DFT results

Task: estimate the self-consistent phonons (a learned potential corrected by PBEsol, on DFT's structure as the potential relaxed it when warm) result for ClO4Ta (P21) (temperature: 300).
Answer: SCPH phonon free energy at 300 K using a machine-learned potential corrected to PBEsol 31.6 meV atom⁻¹, S_vib(300 K) from SCPH with a PBEsol-corrected MLIP 133.2 J/(mol K) and dynamical stabilization temperature (SCPH, PBEsol-corrected potential) 0.0 K

Q: What does self-consistent phonons (a learned potential corrected by PBEsol, on DFT's structure as the potential relaxed it when warm) give for BaSn4Te5 (I4/m) (temperature: 300)?
A: The SCPH phonon free energy at 300 K using a machine-learned potential corrected to PBEsol is -84.0 meV atom⁻¹ and the S_vib(300 K) from SCPH with a PBEsol-corrected MLIP is 521 J/(mol K).

Q: What does self-consistent phonons (a learned potential corrected by PBEsol, on DFT's structure as the potential relaxed it when warm) give for β-Mg2O7P2 (C2/m) (temperature: 300)?
A: The SCPH phonon free energy at 300 K using a machine-learned potential corrected to PBEsol is 71.9 meV atom⁻¹, the S_vib(300 K) from SCPH with a PBEsol-corrected MLIP is 164 J/(mol K) and the dynamical stabilization temperature (SCPH, PBEsol-corrected potential) is 170 K.
When Mg2O7P2 (monoclinic, P21/c) is measured, the standard entropy is 155 J/(mol K).